formula & space group & observed & theory & remark & result \\
\hline
KLiSnF$_4$ & P2$_1$/m, no. 11 & - & r2SCAN meta-GGA & - & E$_{hull}$ 75 meV atom⁻¹; crystal binding energy relative to isolated atoms 4.08 eV per atom; crystal density 3.34 g/cc; formation energy with SOC -2.764 eV per atom \\
Ag$_2$BiO$_3$ & Pnn2, no. 34 & - & r2SCAN meta-GGA & - & E$_{hull}$ 0.0 meV atom⁻¹; crystal binding energy relative to isolated atoms 3.40 eV per atom; crystal density 8.60 g/cc; formation energy with SOC -0.559 eV per atom \\
CaMn$_5$Cl$_{12}$ & C2/m, no. 12 & - & r2SCAN+U+rVV10 & - & E$_{hull}$ 12 meV atom⁻¹; crystal density 2.90 g/cc \\
Tl2PrScTe4 & P2/m & - & r2SCAN+rVV10 & 4f levels left out & E$_{hull}$ 22 meV atom⁻¹; crystal density 6.79 g/cc; formation energy with SOC -1.108 eV per atom \\
PdPO4·H2O & C2/c & - & r2SCAN meta-GGA & - & E$_{hull}$ 0.0 meV atom⁻¹; crystal binding energy relative to isolated atoms 4.32 eV per atom; crystal density 4.03 g/cc \\
PrP$_5$O$_{14}$ & P2$_1$/c, no. 14 & density 3.3 g/cm³ (monoclinic I) & r2SCAN meta-GGA & 4f levels left out & E$_{hull}$ 0.0 meV atom⁻¹; crystal density 3.29 g/cc \\
MgTeO$_3$ & Pnma, no. 62 & - & r2SCAN meta-GGA & - & E$_{hull}$ 64 meV atom⁻¹; crystal binding energy relative to isolated atoms 4.35 eV per atom; crystal density 4.85 g/cc; formation energy with SOC -1.837 eV per atom \\
KOsF$_8$ & P4/nmm, no. 129 & - & r2SCAN meta-GGA & - & E$_{hull}$ 0.0 meV atom⁻¹; crystal binding energy relative to isolated atoms 3.68 eV per atom; crystal density 4.77 g/cc; formation energy with SOC -2.080 eV per atom \\
C$_{14}$H$_{11}$CsO$_4$ & C2/c, no. 15 & - & r2SCAN+rVV10 & - & E$_{hull}$ 146 meV atom⁻¹; crystal binding energy relative to isolated atoms 5.25 eV per atom; crystal density 1.90 g/cc \\
Sr2Ca(BO3)2 & C2/m & - & r2SCAN meta-GGA & - & E$_{hull}$ 4 meV atom⁻¹; crystal binding energy relative to isolated atoms 6.30 eV per atom; crystal density 4.01 g/cc \\
C$_{16}$H$_{15}$N$_3$ & P$\bar{1}$, no. 2 & - & r2SCAN+rVV10 & - & E$_{hull}$ 169 meV atom⁻¹; crystal binding energy relative to isolated atoms 5.10 eV per atom; crystal density 1.39 g/cc \\
CuC$_6$H$_8$O$_4$·2H$_2$O & P$\bar{1}$, no. 2 & - & r2SCAN+rVV10 & - & E$_{hull}$ 115 meV atom⁻¹; crystal binding energy relative to isolated atoms 4.47 eV per atom; crystal density 2.05 g/cc \\
GeBr$_2$ & Cmce, no. 64 & - & r2SCAN+rVV10 & - & E$_{hull}$ 20 meV atom⁻¹; crystal binding energy relative to isolated atoms 2.88 eV per atom; crystal density 4.35 g/cc \\
chalcophanite (ZnMn$_3$O$_7$·3H$_2$O) & - & density 4 g/cm³ (chalcophanite) & r2SCAN+U+rVV10 & - & E$_{hull}$ 0.0 meV atom⁻¹; crystal density 3.94 g/cc \\
Ba$_4$ZnPu$_3$O$_{12}$ & P$\bar{1}$, no. 2 & - & r2SCAN+U & - & E$_{hull}$ 22 meV atom⁻¹; crystal density 8.00 g/cc \\
Sr2CeZnS5 & Cmc21 & - & r2SCAN meta-GGA & - & E$_{hull}$ 35 meV atom⁻¹; crystal binding energy relative to isolated atoms 4.61 eV per atom; crystal density 4.12 g/cc \\
C$_{21}$H$_{30}$CuF$_6$Sb & R3, no. 146 & - & r2SCAN+rVV10 & - & E$_{hull}$ 118 meV atom⁻¹; crystal binding energy relative to isolated atoms 4.51 eV per atom; crystal density 1.96 g/cc; formation energy with SOC -0.369 eV per atom \\
monoclinic Ce3OsI3 & P2_1/m & - & r2SCAN+rVV10 & - & E$_{hull}$ 0.0 meV atom⁻¹; crystal binding energy relative to isolated atoms 4.83 eV per atom; crystal density 6.74 g/cc; formation energy with SOC -1.095 eV per atom \\
Li$_2$NpS$_3$ & C2/m, no. 12 & - & r2SCAN meta-GGA & - & E$_{hull}$ 0.0 meV atom⁻¹; crystal binding energy relative to isolated atoms 4.45 eV per atom; crystal density 4.79 g/cc; formation energy with SOC -1.719 eV per atom \\
RbSrNpCl$_6$ & P$\bar{3}$1c, no. 163 & - & r2SCAN+rVV10 & - & E$_{hull}$ 89 meV atom⁻¹; crystal binding energy relative to isolated atoms 4.27 eV per atom; crystal density 3.31 g/cc; formation energy with SOC -2.517 eV per atom \\
SrMg$_2$Hf$_2$O$_7$ & I4/mmm, no. 139 & - & r2SCAN meta-GGA & - & E$_{hull}$ 74 meV atom⁻¹; crystal binding energy relative to isolated atoms 6.54 eV per atom; crystal density 6.74 g/cc; formation energy with SOC -3.387 eV per atom \\
Sr3AgF7 & Cmcm & - & r2SCAN meta-GGA & - & E$_{hull}$ 108 meV atom⁻¹; crystal binding energy relative to isolated atoms 4.88 eV per atom; crystal density 4.55 g/cc \\
Ac2CuP2O & C2/m & - & r2SCAN meta-GGA & - & E$_{hull}$ 0.0 meV atom⁻¹; crystal binding energy relative to isolated atoms 5.31 eV per atom; crystal density 7.46 g/cc; formation energy with SOC -1.886 eV per atom \\
La5Zn2Si & I4/mcm & - & r2SCAN meta-GGA & - & E$_{hull}$ 36 meV atom⁻¹; crystal binding energy relative to isolated atoms 3.77 eV per atom; crystal density 6.21 g/cc \\